## Ru2MoTiN2 (P4mm)
PET-OMat-S (machine-learned potential) results
unit cell volume: 72.10 Å³
number of atoms in the cell: 6

## IrTi7Sr16O31F (P4mm)
r2SCANh results
unit-cell volume: 759.9 Å³
number of atoms in the cell: 56

## AlScLa2O6 (R-3)
PBEsol results
unit cell volume (hexagonal axes): 360.9 Å³
number of formula units Z: 3

## BeMg4Se2Te3 (Imm2)
PBEsol results
unit cell volume (20 atoms): 559.6 Å³

## SbVSe4 (P-6m2)
PBE+D3(BJ) results
unit cell volume (Z = 1): 133.6 Å³
volume per atom: 22.27 Å³

## Y8Sr3GeF32 (Pm)
r2SCAN0 results
cell volume V: 580.8 Å³
number of formula units Z: 1

## MgOsYLu (F-43m)
r2SCAN results
cell volume (Z = 4): 340.6 Å³

## Bi6PuO12 (P-1)
r2SCAN+U results
conventional cell volume: 307.6 Å³
number of formula units Z: 1

## Zr2GaN (P63/mmc)
r2SCAN results
unit cell volume: 128.9 Å³
number of formula units Z: 2

## Ti3HfO8 (P2/m)
PBEsol results
conventional cell volume: 130.2 Å³
number of formula units Z: 1

## Ga2In2P3Sb (R3m)
r2SCAN results
unit cell volume (hexagonal axes): 603.0 Å³
number of formula units Z: 3
volume per atom: 25.13 Å³

## TiPtBa2O6 (Fm-3m)
r2SCAN results
unit cell volume (40 atoms): 515.2 Å³

## zinc-blende CdSe (F-43m)
LDA results
volume of the conventional unit cell: 216.8 Å³
number of atoms in the cell: 8
volume per atom: 27.10 Å³

## BeNaF3 (P21)
r2SCAN+rVV10 results
unit-cell volume: 114.8 Å³
number of formula units Z: 2

## AlZr3 (Pm-3m)
PET-OMAD-S (machine-learned potential) results
cell volume: 81.04 Å³
number of atoms in the cell: 4

## Sn2PbSrO6 (I-42m)
r2SCAN results
unit-cell volume (20 atoms): 268.4 Å³

## InGaAs2 (P3m1)
revPBE+D3(BJ) results
unit cell volume: 101.5 Å³
number of formula units Z: 1

## AlWGe (I4mm)
PBEsol results
unit-cell volume: 89.34 Å³
number of formula units Z: 2

## RbScS2O8 (P-3m1)
r2SCAN+rVV10 results
unit-cell volume (12 atoms): 185.3 Å³

## Ga2AgMgCa (I-4m2)
r2SCAN results
unit cell volume: 209.8 Å³
number of atoms in the cell: 10

## GeSi3O8 (C2)
rigid-ion Morse (force field) results
unit cell volume: 347.7 Å³
number of formula units Z: 2

## MgZnSiS4 (Imma)
PET-OMat-S (machine-learned potential) results
unit cell volume (28 atoms): 523.0 Å³

## cubic Cs3Sb (Fm-3m)
PBE results
unit cell volume: 817.0 Å³
number of formula units Z: 4

## W2S3Te (Imm2)
MACE-MPA-0+D3(BJ) (machine-learned potential) results
volume of the unit cell (24 atoms): 470.1 Å³
volume per atom: 19.59 Å³

## Mn4Sr2Si3Ge (Amm2)
SevenNet-l3i5 (machine-learned potential) results
remark: doubtful: it relaxed to a cell whose proportions differ from the given one's by over 8%
volume of the unit cell: 364.9 Å³
number of formula units Z: 2
volume per atom: 18.25 Å³

## Y6Sb2AsTe3 (C2/m)
r2SCAN+rVV10 results
cell volume V: 683.8 Å³
number of atoms in the cell: 24

## CaHf7S12 (C2)
r2SCAN results
unit cell volume (40 atoms): 819.2 Å³

## Zn2PdBaSi (I4mm)
r2SCAN results
cell volume V (10 atoms): 206.3 Å³

## NbLuO4 (P-4m2)
SevenNet-l3i5 (machine-learned potential) results
unit cell volume: 67.88 Å³
number of formula units Z: 1

## V3ScO4Cl4 (Fmm2)
r2SCAN+D3(BJ) results
unit cell volume: 807.3 Å³
number of atoms in the cell: 48

## Au3YP2 (Cm)
r2SCAN+rVV10 results
cell volume V: 3126 Å³
number of formula units Z: 24

## Au (Fm-3m)
PW91 results
volume of the unit cell (4 atoms): 71.59 Å³
volume per atom: 17.90 Å³